First-principles data

compound; symmetry; theory; result
AlInAs₂ (aluminum indium arsenide); P4/mmm; PBE; "unit cell volume 86.14 Å³; number of formula units Z 1"
Sr₄Se₃S; P4/mmm; r2SCAN+rVV10; "unit cell volume 237.0 Å³; number of formula units Z 1; volume per atom 29.62 Å³"